formula, symmetry, functional, result
titanium rhenium boride (Ti2ReB6), "P-6m2, #187", r2SCAN meta-GGA, cell volume (Z = 1) 82.35 Å³
gold fluoride (AuF2), "Cmce, #64", rVV10, cell volume (Z = 4) 189.0 Å³